DFT results

| crystal | space group | system | theory | remark | result |
|---|---|---|---|---|---|
| ordered Sn0.5Ge2.5C | Cmm2 | at 6 GPa | PET-OMat-S (machine-learned potential) | doubtful: it relaxed to a cell whose proportions differ from the given one's by over 8%; without LO-TO splitting | top zone-centre optical mode 547 cm^-1 |
| Rh3Sr2Sb2 | C2/m | - | r2SCAN | - | bare Drude plasma energy 3.05 eV; minimum unscreened plasma energy over polarizations 1.11 eV; lowest plasmon energy ħω_pl 13.34 eV; percentage of solar radiation absorbed by an opaque slab 49 %; luminous transmittance of a 10 nm thick film 33 %; width of the energy range where the principal components of Re ε differ in sign 0.53 eV |
| BaSr3Zn3F14 | P31m | - | r2SCAN | - | calculated density 4.894 g/cm3; mean nearest-neighbour (NN) spacing 2.158 Å; lattice parameter along the a axis 6.825 Å; unit cell dimension c 7.254 Å; Sr–neighbour distance averaged over the 9 closest atoms 2.600 Å; Ba–neighbour distance averaged over the 9 closest atoms 2.656 Å |
| CdCa9O10 | C2/m | substitutional Li impurity at the Ca site (Li_Ca), site 2a at 0 0 0, in the growth that favours it most | r2SCAN with HSE06 band edges | further charges may be stable | E_form at the VBM (q = +1) 1.92 eV; E_form at the VBM (q = 0) 1.51 eV; E_form at the VBM (q = -1) 2.54 eV |
| orthorhombic silver aluminate | - | Ag vacancy (V_Ag) | r2SCAN with HSE06 band edges | further charges may be stable | ZPL position for electron capture by a center of charge 0 1.19 eV; structural relaxation energy after a defect of charge 0 captures an electron 1.03 eV; average phonon energy for electron capture in charge state 0 53 meV; lower bound to the Huang-Rhys S factor for electron capture at a centre in charge state 0 19.3; classical ΔEb for nonradiative electron capture at charge 0 0.01 eV |
| dicobalt nitride | Pnnm | +0.8% biaxial strain in the (001) plane | PBEsol | without LO-TO splitting | top zone-centre optical mode 621 cm^-1 |
| RuRh2Al3 | P4/mmm | Pb substituting for Al (8-fold site), 1 in 12 | r2SCAN | - | lattice parameter along the a axis 3.019 Å; unit cell dimension c 8.984 Å; ⟨dNN⟩ (dopant site, 8-fold coordination) 2.672 Å; relative change in mean atomic volume 3.387 % |
| Fr2NaLuBr6 | Fm-3m | - | r2SCAN+rVV10 shifted to the HSE06 gap | - | n∞ 1.80; electronic dielectric constant 3.25; RI at 589 nm 1.84; Abbe number Vd 33; direct absorption onset at α = 1 μm⁻¹ 5.72 eV; calculated excess of the optical onset over the energy gap 0.15 eV |
| ZnHgCa2Se4 | I-42m | - | HSE06 | - | calculated VBM–CBM gap 2.04 eV |
| Ga2Co6Zr3 | Im-3m | - | r2SCAN | - | g(EF) 0.87 per eV per atom |
| Al3CuP2Se2 | P-4m2 | - | r2SCAN shifted to the HSE06 gap | - | n∞ 2.59; electronic dielectric constant 6.70; RI at 589 nm 2.76; long-wavelength refractive-index anisotropy 0.053; Δn at 589 nm 0.068; direct absorption onset at α = 1 μm⁻¹ 2.62 eV |
| ReTa3S6Se2 | Imm2 | -3% biaxial strain in the (010) plane | HISS | - | calculated VBM–CBM gap 0.00 eV |
| W6MoCr | P4/mmm | - | r2SCAN | - | free-carrier plasma frequency 5.92 eV; Fermi velocity vF (rms) 6.52 ×10⁵ m/s; ρλ 9.77 ×10⁻¹⁶ Ω m²; ħω_p,min 5.90 eV; ħω_p (max) 5.95 eV; ρ0λ along the best axis 9.52 ×10⁻¹⁶ Ω m² |
| SnMnTi | P63/mmc | - | r2SCAN | - | bare Drude plasma energy 4.25 eV; minimum unscreened plasma energy over polarizations 3.39 eV; lowest plasmon energy ħω_pl 16.05 eV; percentage of solar radiation absorbed by an opaque slab 48 %; luminous transmittance of a 10 nm thick film 26 %; width of the energy range where the principal components of Re ε differ in sign 0.00 eV |
| Hg2PdRb2Cl8 | C2/m | +0.75% shear strain between [010] and [001] | r2SCAN | - | lowest zone-centre optic mode frequency (negative when imaginary) 19.60 cm^-1; ε∞ (isotropic average) 3.194; n_avg (long-wavelength limit, mean over directions) 1.787 |
| Pt2Ag2B | P4/mbm | - | r2SCAN | - | optical dielectric constant (real part, 633 nm) 10; absorptive part ε2 of the complex permittivity for 633 nm light 12 |
| CrNi12Ga3 | P4/mmm | - | r2SCAN | - | g(EF) 0.67 per eV per atom |
| zircon-type ScAsO4 | I41/amd | - | r2SCAN | - | frequency of the highest phonon mode 967 cm^-1; highest long-wavelength LO phonon frequency ωLO 951 cm^-1; ⟨ωph⟩ 414 cm^-1; Debye temperature θD from the average phonon frequency 793 K; largest gap in the phonon spectrum 242 cm^-1; zero-point energy (ZPE) 76.9 meV atom⁻¹ |
| CuSrSeF | P4/nmm | - | r2SCAN | - | incompressibility 66 GPa |
| ErZn12 | I4/mmm | - | r2SCAN | - | Er 5d orbital occupancy per atom 3.2; centroid of the occupied Er 5d PDOS (EF = 0) -2.27 eV; Zn 3d orbital occupancy per atom 10; centroid of the occupied Zn 3d PDOS (EF = 0) -7.86 eV |
| Si2O3S | P21 | - | diffusion Monte Carlo on cohesion (with LDA's fixed nodes, against r2SCAN+rVV10) | - | DMC correction to E_coh -0.07 eV per atom |
| Ga4In3MgSr2 | P-4m2 | - | r2SCAN | - | free-carrier plasma frequency 4.14 eV; Fermi velocity vF (rms) 7.88 ×10⁵ m/s; ρλ 24.6 ×10⁻¹⁶ Ω m²; ħω_p,min 2.28 eV; ħω_p (max) 4.81 eV; ρ0λ along the best axis 18.8 ×10⁻¹⁶ Ω m² |
| W2Ba4SO7 | C2/m | - | r2SCAN+rVV10 | - | calculated VBM–CBM gap 0.00 eV |
| W4TaTi | F-43m | - | SevenNet-0 (machine-learned potential) | - | polycrystalline longitudinal elastic wave velocity vl 4.431 km/s; transverse acoustic velocity vT in polycrystalline form 1.871 km/s; Debye temperature from elastic constants 242.9 K |
| MoW6Nb | P4/mmm | substitutional Ta impurity at the Nb site (Ta_Nb), 1 in 4 | r2SCAN | - | lattice parameter along the a axis 4.498 Å; unit cell dimension c 6.362 Å; ⟨dNN⟩ (dopant site, 8-fold coordination) 2.766 Å; relative change in mean atomic volume 0.000 % |
| Ca3SbBO3 | P63/mmc | substitutional Si impurity at the B site (Si_B) | r2SCAN with HSE06 band edges | - | transition level ε(+/0) measured from the VBM 0.77 eV; transition level ε(+/0) measured down from the CBM 2.12 eV; transition level ε(0/-) measured from the VBM 1.52 eV; transition level ε(0/-) measured down from the CBM 1.37 eV |
| Au3Cs2Sb4 | Fmmm | - | r2SCAN+rVV10 | - | calculated VBM–CBM gap 0.00 eV |
| YO(OH) | P21/m | neutral Y vacancy, Y-rich | r2SCAN | - | unrelaxed formation energy E_f 16.03 eV; net moment change 1 μ_B |
| C2H12Tl2N2 | P21/c | - | HSE06+BSE | - | binding energy Eb of the lowest-energy direct exciton 0.802 eV; lowest dipole-allowed exciton energy 3.883 eV; n(589 nm) with excitonic effects 1.985 |
| NpPb2CsO6 | R3 | - | HSE06 | - | calculated VBM–CBM gap 2.35 eV |
| F-43m ZnSe(110) on Ia-3 Lu2O3(110) | - | - | r2SCAN+rVV10 | - | work per unit area to separate the interface into two free surfaces 0.741 J/m2; shortest distance across the interface 1.96 Å; interface dipole (ID) 1.71 eV |
| PuMg2N3 | Pnma | - | r2SCAN | - | volume per atom 11.9 Å^3/atom |